DFT results

compound, space group, theory, result
Na2B8O13, P21/c, optB88-vdW, unit cell volume (Z = 4) 957.7 Å³
pyrochlore silver tantalate, -, DFT-r2SCAN, unit cell volume 1131 Å³; number of formula units Z 16
FeIr, P63/mmc, DFT-r2SCAN, unit cell volume (Z = 2) 53.20 Å³; volume per atom 13.30 Å³
MgNi2Sn, P63/mmc, DFT-r2SCAN, unit cell volume 122.6 Å³; number of atoms in the cell 8; volume per atom 15.33 Å³